First-principles data

1. trigonal La$_{2}$YS$_{3}$ (#164): r²SCAN bulk modulus B$_{0}$ 88 GPa
2. tetragonal Hf$_{2}$Hg (#139), (103) slab: r²SCAN surface energy σ 1.67 J/m2
3. hexagonal Ti$_{4}$AlSiN$_{2}$ (#187), neutral N vacancy, 32-atom cell: HSE N(E) within ~0.4 eV of E$_{F}$ 0.383 states/eV per atom
4. chalcopyrite InAlAs2 (I-42d): r²SCAN bulk modulus B$_{0}$ 67 GPa